* Ga₄Ir₂CoSc [R3̄m, No. 166]: r2SCAN avg. Bader vol. (Sc) 11.2 Å³, avg. Bader vol. (Co) 11.5 Å³, avg. Bader vol. (Ir) 22.1 Å³, avg. Bader vol. (Ga) 13.1 Å³
* CeRuB2 [Pnma]: r2SCAN avg. Bader vol. (Ce) 17.2 Å³, avg. Bader vol. (Ru) 16.2 Å³, avg. Bader vol. (B) 8.9 Å³
* C₁₇H₁₆ClN₂O₂P [P1̄, No. 2]: r2SCAN+rVV10 avg. Bader vol. (C) 11.2 Å³, avg. Bader vol. (H) 5.9 Å³, avg. Bader vol. (P) 4.1 Å³, avg. Bader vol. (O) 18.1 Å³, avg. Bader vol. (N) 14.8 Å³, avg. Bader vol. (Cl) 30.5 Å³
* ScY₂La₃ [Cmmm, No. 65]: r2SCAN avg. Bader vol. (La) 34.5 Å³, avg. Bader vol. (Y) 33.3 Å³, avg. Bader vol. (Sc) 35.4 Å³
* Mo₉W₂ [C2/m, No. 12]: r2SCAN avg. Bader vol. (W) 16.7 Å³, avg. Bader vol. (Mo) 15.5 Å³
* Ni₈FeSi₂ [Immm, No. 71]: r2SCAN avg. Bader vol. (Fe) 10.1 Å³, avg. Bader vol. (Ni) 11.2 Å³, avg. Bader vol. (Si) 10.4 Å³
* RhV₂Nb [Ama2, No. 40]: r2SCAN avg. Bader vol. (Nb) 14.9 Å³, avg. Bader vol. (V) 11.4 Å³, avg. Bader vol. (Rh) 20.9 Å³
* CoThSi₃ [I4mm, No. 107]: r2SCAN avg. Bader vol. (Th) 20.4 Å³, avg. Bader vol. (Co) 14.3 Å³, avg. Bader vol. (Si) 15.6 Å³
* Fe₄HfB [P6/mmm, No. 191]: r2SCAN avg. Bader vol. (Hf) 13.9 Å³, avg. Bader vol. (Fe) 12.4 Å³, avg. Bader vol. (B) 9.0 Å³
* CuZr₂As₄ [P4̄m2, No. 115]: r2SCAN avg. Bader vol. (Zr) 14.0 Å³, avg. Bader vol. (Cu) 14.1 Å³, avg. Bader vol. (As) 21.9 Å³
* Ag3Br4 [I41/amd]: r2SCAN+rVV10 avg. Bader vol. (Ag) 20.7 Å³, avg. Bader vol. (Br) 32.0 Å³
* Gd(OH)3 [P63/m]: r2SCAN avg. Bader vol. (Gd) 13.7 Å³, avg. Bader vol. (O) 13.5 Å³, avg. Bader vol. (H) 2.9 Å³
* MoWSr₂O₆ [P2₁/c, No. 14]: r2SCAN+U avg. Bader vol. (Sr) 15.9 Å³, avg. Bader vol. (W) 9.5 Å³, avg. Bader vol. (Mo) 11.8 Å³, avg. Bader vol. (O) 12.8 Å³
* SrAu6Zn6 [Immm]: r2SCAN avg. Bader vol. (Sr) 16.4 Å³, avg. Bader vol. (Au) 21.8 Å³, avg. Bader vol. (Zn) 12.6 Å³
* InAu₈Ge₂ [C2/m, No. 12]: r2SCAN avg. Bader vol. (Au) 19.3 Å³, avg. Bader vol. (In) 15.8 Å³, avg. Bader vol. (Ge) 15.5 Å³
* CuRh₂Y₃ [P3̄m1, No. 164]: r2SCAN avg. Bader vol. (Y) 15.2 Å³, avg. Bader vol. (Rh) 27.1 Å³, avg. Bader vol. (Cu) 21.4 Å³
* K2Cr(CO3)(PO4) [P21/m]: r2SCAN+U avg. Bader vol. (K) 18.3 Å³, avg. Bader vol. (Cr) 8.2 Å³, avg. Bader vol. (C) 3.4 Å³, avg. Bader vol. (P) 2.9 Å³, avg. Bader vol. (O) 15.8 Å³
* SrAgTe2 [I4/mmm]: r2SCAN+rVV10 avg. Bader vol. (Ag) 22.0 Å³, avg. Bader vol. (Sr) 19.8 Å³, avg. Bader vol. (Te) 36.8 Å³
* CuCaBaO₃ [C2/m, No. 12]: r2SCAN+U avg. Bader vol. (Ba) 22.8 Å³, avg. Bader vol. (Ca) 11.8 Å³, avg. Bader vol. (Cu) 11.7 Å³, avg. Bader vol. (O) 13.8 Å³
* Ga₂PdI₄Br₂Cl₂ [C2/m, No. 12]: r2SCAN+rVV10 avg. Bader vol. (Pd) 19.9 Å³, avg. Bader vol. (Ga) 13.4 Å³, avg. Bader vol. (I) 43.0 Å³, avg. Bader vol. (Br) 38.8 Å³, avg. Bader vol. (Cl) 35.5 Å³
* MgRhIn2 [Cmcm]: r2SCAN avg. Bader vol. (Mg) 7.2 Å³, avg. Bader vol. (Rh) 26.5 Å³, avg. Bader vol. (In) 23.2 Å³
* PtMo₆Ge [Pm3̄, No. 200]: r2SCAN avg. Bader vol. (Mo) 14.7 Å³, avg. Bader vol. (Pt) 18.8 Å³, avg. Bader vol. (Ge) 15.4 Å³
* Al₃NiNaCl₁₂ [P2₁/c, No. 14]: r2SCAN+U+rVV10 avg. Bader vol. (Na) 10.0 Å³, avg. Bader vol. (Ni) 10.2 Å³, avg. Bader vol. (Al) 4.5 Å³, avg. Bader vol. (Cl) 33.5 Å³
* Zr₄N₅ [I4/m, No. 87]: r2SCAN avg. Bader vol. (Zr) 11.0 Å³, avg. Bader vol. (N) 14.7 Å³
* Pd16SbP5 [P-1]: r2SCAN avg. Bader vol. (Pd) 15.4 Å³, avg. Bader vol. (Sb) 16.8 Å³, avg. Bader vol. (P) 12.8 Å³
* C₂₂H₂₀N₂O₈ [P1̄, No. 2]: r2SCAN+rVV10 avg. Bader vol. (C) 9.1 Å³, avg. Bader vol. (H) 4.6 Å³, avg. Bader vol. (O) 17.9 Å³, avg. Bader vol. (N) 12.2 Å³
* Ag₄Se [I4/m, No. 87]: r2SCAN avg. Bader vol. (Ag) 17.5 Å³, avg. Bader vol. (Se) 21.6 Å³
* FeTi₅Sb₂ [I4/mcm, No. 140]: r2SCAN avg. Bader vol. (Ti) 12.4 Å³, avg. Bader vol. (Fe) 19.2 Å³, avg. Bader vol. (Sb) 28.9 Å³
* Sc₅AsP₄ [I4/m, No. 87]: r2SCAN avg. Bader vol. (Sc) 10.6 Å³, avg. Bader vol. (As) 28.6 Å³, avg. Bader vol. (P) 27.4 Å³
* La₅Ge₃ [P6₃/mcm, No. 193]: r2SCAN avg. Bader vol. (La) 27.2 Å³, avg. Bader vol. (Ge) 35.5 Å³
* TlCsO₂ [R3̄m, No. 166]: r2SCAN avg. Bader vol. (Cs) 27.9 Å³, avg. Bader vol. (Tl) 17.1 Å³, avg. Bader vol. (O) 14.1 Å³
* ZnAu₂Cu₉ [P4/mmm, No. 123]: r2SCAN avg. Bader vol. (Cu) 11.6 Å³, avg. Bader vol. (Au) 18.0 Å³, avg. Bader vol. (Zn) 11.8 Å³